{"compound": "CMn6NZn2", "space_group": "P4/mmm", "method": "HSE06 hybrid DFT", "total spin moment [μB/formula unit]": 20.25}
{"compound": "CeMgPd", "space_group": "P-62m", "method": "r²SCAN+rVV10", "remark": "the magnetic order is undecided", "total spin moment [μB/formula unit]": 1.21}
{"compound": "Cr7S8", "space_group": "C2/m", "method": "DFT (PBEsol)", "remark": "not the ground state", "total spin moment [μB/formula unit]": 16.58}
{"compound": "HoSbTe3", "space_group": "R-3m", "method": "r²SCAN+rVV10", "remark": "4f moments left out", "total spin moment [μB/formula unit]": 0.00}
{"compound": "GaN40Zn18Zr20", "space_group": "P1", "method": "r2SCAN meta-GGA", "total spin moment [μB/formula unit]": 0.00}
{"compound": "thiogallate-type cadmium thioaluminate", "method": "r2SCAN meta-GGA", "total spin moment [μB/formula unit]": 0.00}
{"compound": "B2 GaRu", "space_group": "Pm-3m", "method": "r2SCAN meta-GGA", "total spin moment [μB/formula unit]": 0.00}
{"compound": "NbPb3S6", "space_group": "P-31c", "method": "r2SCAN meta-GGA", "total spin moment [μB/formula unit]": 0.00}
{"compound": "N4P2Sr", "space_group": "I-4", "method": "r2SCAN meta-GGA", "total spin moment [μB/formula unit]": 0.00}
{"compound": "BaBiHgKO6", "space_group": "F-43m", "method": "r2SCAN meta-GGA", "total spin moment [μB/formula unit]": 0.00}
{"compound": "BeAs2O6", "space_group": "P42/mnm", "method": "r2SCAN meta-GGA", "total spin moment [μB/formula unit]": 0.00}
{"compound": "Al7BiO72V24", "space_group": "P-1", "method": "r2SCAN meta-GGA", "total spin moment [μB/formula unit]": 0.00}
{"compound": "Ir2MgZr", "space_group": "Fm-3m", "method": "r2SCAN meta-GGA", "total spin moment [μB/formula unit]": 0.00}
{"compound": "As2CrHf", "space_group": "P-3m1", "method": "r²SCAN+SOC", "total spin moment [μB/formula unit]": 0.00}
{"compound": "Ca4MnTe5", "space_group": "I-4", "method": "r²SCAN+rVV10", "remark": "the magnetic order is undecided", "total spin moment [μB/formula unit]": 5.0}
{"compound": "Ga4O8Si", "space_group": "C2/m", "method": "r2SCAN meta-GGA", "total spin moment [μB/formula unit]": 0.00}